Mo3Co3Cu (space group R3m), at 8 GPa
functional: PBEsol+DMFT
electronic heat capacity coefficient: 26.726 mJ/(mol K²)

La6P2Se3S (space group C2/m)
functional: r²SCAN+rVV10
convex hull distance ΔE_hull: 2 meV per atom
cohesive energy E_c: 5.85 eV per atom
electronic DOS g(E_F): 0.40 per eV per atom
band-structure Sommerfeld coefficient γ_band: 11.4 mJ/(mol K²)
calculated density: 5.86 g/cm³

SrCaMgAsBi (space group Cmc2₁, #36)
functional: PET-OMAD-S (machine-learned potential)
softest optical mode frequency at q = 0 (negative if unstable): 42.91 cm^-1
average linear thermal expansion coefficient at 300 K: 16.89 ×10⁻⁶ K⁻¹
Grüneisen coefficient at a temperature of 300 K: 1.272
heat capacity C_p at 300 K: 121.85 J/(mol K)
entropy at 298.15 K: 198.45 J/(mol K)

PtNi3 (space group P63/mmc)
functional: PBEsol+DMFT
electronic heat capacity coefficient: 46.44 mJ/(mol K²)